First-principles data

At the rMS-RPBEl level, Hf6SnBi2 [P-62m] (P-62m order with 42% unlike pairs) (remark: doubtful: it includes the strain energy of another functional's geometry) shows a relative energy taking the P6̄2m atomic ordering with 50% unlike-species pairs as zero of 28.51 meV per atom.